## CuSrSeF (P4/nmm)
SevenNet-0 (machine-learned potential) results
unit cell volume: 149.0 Å³
number of atoms in the cell: 8

## Ge3C (R-3m)
DFT (LDA) results
conventional cell volume (hexagonal axes, 24 atoms): 393.6 Å³

## CoFeF6 (cobalt iron fluoride) (P2_1/c)
r²SCAN+U results
unit cell volume (Z = 2): 203.7 Å³

## CdCo2F6 (P-31m)
MACE-MPA-0 (machine-learned potential) results
cell volume V: 121.7 Å³
number of formula units Z: 1

## Sr4AsBiO (I4mm)
optPBE-vdW results
conventional cell volume: 425.6 Å³
number of formula units Z: 2

## molybdenum dinitride (MoN2) (P6_3/mmc)
DFT-PBEsol results
unit cell volume: 55.87 Å³
number of formula units Z: 2

## SnGe3C4 (Pm)
GFN1-xTB (tight binding) results
unit-cell volume: 106.5 Å³
number of formula units Z: 1

## Ta2MoO8 (Cmmm)
DFT-r2SCAN results
cell volume (22 atoms): 303.5 Å³
volume per atom: 13.79 Å³

## ordered W0.5Mo0.5S2 (P-6m2)
PET-OMat-S+D3(BJ) (machine-learned potential) results
unit-cell volume: 105.3 Å³
number of atoms in the cell: 6

## Ga2Al3 (R-3m)
r²SCAN+SOC results
volume of the conventional unit cell (hexagonal axes): 246.0 Å³
number of atoms in the cell: 15

## MgHgSe10 (magnesium mercury selenide) (C2/m)
SevenNet-l3i5 (machine-learned potential) results
volume of the conventional unit cell: 663.0 Å³
number of formula units Z: 2

## TiCu2Ga5 intermetallic (I4/mmm)
DFT-PBEsol results
volume of the unit cell: 229.2 Å³
number of formula units Z: 2

## SrLuCuS3 (strontium lutetium copper sulfide) (Cmcm)
DFT-PBEsol results
unit-cell volume: 487.6 Å³
number of formula units Z: 4

## Hf4ZrN6 (hafnium zirconium nitride) (Cmcm)
DFT-r2SCAN results
volume of the conventional unit cell: 524.5 Å³
number of atoms in the cell: 44
volume per atom: 11.92 Å³

## LaLu2Y3Bi6 intermetallic (C2/m)
DFT-HSE06 results
volume of the unit cell (Z = 2): 762.8 Å³
volume per atom: 31.78 Å³

## Fe3Co2Ni intermetallic (P-3m1)
DFT-PBEsol results
volume of the conventional unit cell: 65.85 Å³
number of atoms in the cell: 6

## GaAgCoSe2S (P1)
DFT-HSE06 results
remark: not the ground state
unit-cell volume (Z = 2): 277.6 Å³

## YSc3Rh4 intermetallic (R-3m)
DFT-r2SCAN results
volume of the unit cell (hexagonal axes): 417.6 Å³
number of atoms in the cell: 24
volume per atom: 17.40 Å³

## Cr5Sc2B2C2 (Pbam)
DFT-PBE results
unit cell volume (22 atoms): 225.9 Å³

## TaRhIrAl intermetallic (Pmmm)
rMS-RPBEl results
cell volume V (4 atoms): 59.62 Å³

## TiCoNiAl5 intermetallic (I4mm)
EAM (force field) results
remark: doubtful: it relaxed to a cell whose proportions differ from the given one's by over 8%
volume of the conventional unit cell (16 atoms): 247.2 Å³

## TlCu3S2 (C2/m)
DFT (LDA) results
unit cell volume: 399.2 Å³
number of formula units Z: 4
volume per atom: 16.63 Å³

## Ca6CoC2N7 (P2_12_12)
DFT-r2SCAN results
cell volume: 468.8 Å³
number of formula units Z: 2
volume per atom: 14.65 Å³

## Sn2SiGe5 (Ima2)
DFT-PBE results
unit-cell volume (32 atoms): 845.6 Å³